Simulation summary

- Mo₂V₂S₇Se (P3m1, trigonal), Cr_Mo center (site 1 of 2), 1 in 6: DFT (LDA) mean density of states in a window of roughly ±0.4 eV centred on EF 0.429 states/eV per atom, net spin magnetic moment per cell 0.000 μB, maximum atom-resolved spin moment 0.000 μB
- La₂IrRh₃Ga₄ (P4̄m2, tetragonal), V_Rh[0] center (site 3 of 3), 30-atom cell: hybrid DFT (HSE06) mean density of states in a window of roughly ±0.4 eV centred on EF 0.451 states/eV per atom
- SrCaMg2Cu4 (P4/mmm), +2% uniaxial strain along [100]: DFT (LDA) mean density of states in a window of roughly ±0.4 eV centred on EF 0.428 states/eV per atom
- Y8As4PSe3 (R-3m), neutral Y vacancy (next to 3 As, 1 P and 2 Se), 32-atom cell: r2SCAN+rVV10 mean density of states in a window of roughly ±0.4 eV centred on EF 0.185 states/eV per atom
- Ba₂Mg₂Au₂SiGe₃ (C2, monoclinic): DFT-PBEsol (remark: doubtful: it relaxed to a cell whose proportions differ from the given one's by over 8%) mean density of states in a window of roughly ±0.4 eV centred on EF 0.277 states/eV per atom, alloy formation enthalpy from the I4̄m2 parent compounds BaMgAuSi₂ and BaMgAuGe₂ -1.190 meV/atom
- Ti3Cr3CN5 (P3m1): hybrid DFT (HSE06) mean density of states in a window of roughly ±0.4 eV centred on EF 0.147 states/eV per atom, spin polarization near the Fermi level -13.98 %, maximum atom-resolved spin moment 2.900 μB
- Ba₃Sr₂In₄ (P3̄m1, trigonal), Na_Sr center, 1 in 8: r2SCAN+SOC mean density of states in a window of roughly ±0.4 eV centred on EF 0.725 states/eV per atom
- Cu₁₀InSn (C2/m, monoclinic): DFT (r2SCAN) mean density of states in a window of roughly ±0.4 eV centred on EF 0.271 states/eV per atom, highest zone-center phonon frequency of the computed cell 235.9 cm⁻¹
- ZrTaAlC (Cm, monoclinic): hybrid DFT (HSE06) mean density of states in a window of roughly ±0.4 eV centred on EF 0.271 states/eV per atom, alloy formation enthalpy from the R3m parent compounds Zr₂AlC and Ta₂AlC -0.333 meV/atom
- YNiAl3 (Pnma), +0.75% uniaxial strain along [010]: DFT (r2SCAN) mean density of states in a window of roughly ±0.4 eV centred on EF 0.419 states/eV per atom, E(ε) − E(0) 0.528 meV/atom, σ_uniaxial (tensile > 0) 1.283 GPa
- MnP-type PtSi, Sc_Pt center, 1 in 16: r2SCAN+SOC mean density of states in a window of roughly ±0.4 eV centred on EF 0.274 states/eV per atom
- Fe2Co5Ni5 (C2/m), +1% biaxial strain in the (010) plane: BEEF-vdW mean density of states in a window of roughly ±0.4 eV centred on EF 1.016 states/eV per atom, spin polarization near the Fermi level -66.32 %, maximum atom-resolved spin moment 2.669 μB
- VMoPt₄Si₆ (Pm, monoclinic), Vac_Pt[0] center (site 1 of 4), 24-atom cell: DFT-PBEsol mean density of states in a window of roughly ±0.4 eV centred on EF 0.284 states/eV per atom
- TaW₂Mo₃ (I4/mmm, tetragonal): MVS mean density of states in a window of roughly ±0.4 eV centred on EF 0.416 states/eV per atom
- Sr₃Au₆Zn₃AlGa₂ (F222, orthorhombic), -1.5% biaxial strain in the (010) plane: DFT (r2SCAN) mean density of states in a window of roughly ±0.4 eV centred on EF 0.434 states/eV per atom
- KVS2O8 (C2/m): DFT-PBEsol mean density of states in a window of roughly ±0.4 eV centred on EF 0.273 states/eV per atom, spin polarization near the Fermi level 100 %, maximum atom-resolved spin moment 1.850 μB
- Ti₃Ni₄Ge₂Sn₂ (Immm, orthorhombic): DFT-PBEsol mean density of states in a window of roughly ±0.4 eV centred on EF 0.725 states/eV per atom
- B6C (R-3m, rhombohedral), Zn-on-B substitution (next to 1 C), 1 out of 48: hybrid DFT (HSE06) mean density of states in a window of roughly ±0.4 eV centred on EF 0.073 states/eV per atom
- AuAg₂In₂ (Fmm2, orthorhombic): DFT-PBEsol mean density of states in a window of roughly ±0.4 eV centred on EF 0.292 states/eV per atom
- TaW3SSe7 (P3m1): rVV10 mean density of states in a window of roughly ±0.4 eV centred on EF 0.227 states/eV per atom
- Hf₂SnS₅Te (P3m1, trigonal), Teᵢ[0] center, 36-atom cell: HISS (remark: doubtful) mean density of states in a window of roughly ±0.4 eV centred on EF 0.058 states/eV per atom
- Lu2Ru2O7 (Fd-3m): DFT (r2SCAN) mean density of states in a window of roughly ±0.4 eV centred on EF 0.223 states/eV per atom, spin polarization near the Fermi level -95.14 %, maximum atom-resolved spin moment 1.612 μB
- Nb₅BGe₃ (P6₃/mcm, hexagonal), Sb_Ge center, 16.7% Sb: r2SCAN-L mean density of states in a window of roughly ±0.4 eV centred on EF 0.542 states/eV per atom
- Mg₇InSn₂ (I4/mmm, tetragonal), V_Sn[0] center, 30-atom cell: hybrid DFT (HSE06) mean density of states in a window of roughly ±0.4 eV centred on EF 0.289 states/eV per atom